P-4m2 InGaSb2(100) [zincblende (110)] covered by P-4m2 CdZnTe2(112) [zincblende (110)], fit 4 | r2SCAN+rVV10 (remark: not checked against measurements) | valence band offset ΔEv (positive if lower in InGaSb2) -0.65 eV | conduction band offset ΔEc (positive if lower in InGaSb2) 0.61 eV
tetragonal La2ReO5 [I4/m], conduction electrons | r2SCAN + spin-orbit coupling (remark: The undoped crystal's own electrons and holes change the coefficient by 10 μV/K or more up to 10¹⁹ per cm³ at 900 K, and the second set's often at heavier doping and lower temperature too. Those values, of which some even have their sign reversed, hang on the gap, and on giving electrons and holes the same relaxation time. r2SCAN usually makes a gap too narrow. HSE06 gives these bands a gap of 1.98 eV) | S (300 K, doping 1e+18 cm⁻³) -714 μV/K | S (300 K, doping 1e+19 cm⁻³) -516 μV/K | S (300 K, doping 1e+20 cm⁻³) -319 μV/K | S (300 K, doping 1e+21 cm⁻³) -126 μV/K
orthorhombic Cs2MnVS4 [Fddd] | r2SCAN+rVV10 | Mn local moment 3.88 μB | V local moment -0.48 μB
orthorhombic BaZnO2 [Cmcm], (010) biaxial strain, ε = +3% | DFT-HSE06 | calculated bandgap 3.69 eV